First-principles data

Crystal & Space group & Case & Theory & Remark & Result \\
\hline
P2PaS6 & P42/m, no. 84 & - & r2SCAN+rVV10 & - & Pa 6d electron count per atom (filled states) 2.3; Pa 5f electron count per atom (filled states) 1.8; centroid of the occupied Pa 5f PDOS (E_VBM = 0) -1.28 eV; P 3p electron count per atom (filled states) 2.9; S 3p electron count per atom (filled states) 4.4; centroid of the occupied S 3p PDOS (E_VBM = 0) -3.76 eV \\
Nb2PtS8Ti & P3m1, no. 156 & - & rVV10 & without LO-TO splitting & highest optical phonon frequency at Γ 374 cm^-1 \\
NbNiZn & Pmma, no. 51 & - & DFT (r2SCAN) & - & wavelength of the reflectance dip 520 nm; reflectivity at the dip 58 % \\
CdI6K2Sn & R3, no. 146 & +2% biaxial strain in the (0001) plane & DFT (LDA) & - & calculated lowest direct bandgap 1.534 eV \\